{"compound": "orthorhombic In2GaN3", "space_group": "Pna21", "method": "DFT (r2SCAN)", "ionisation energy of a hydrogen-like donor [meV]": 6.9, "donor Bohr radius [Å]": 84.3, "effective static dielectric constant seen by a point charge": 12.5}
{"compound": "cubic Zn8TeSe7", "space_group": "F-43m", "method": "r²SCAN+rVV10", "ionisation energy of a hydrogen-like donor [meV]": 19.8, "donor Bohr radius [Å]": 38.0, "effective static dielectric constant seen by a point charge": 9.5}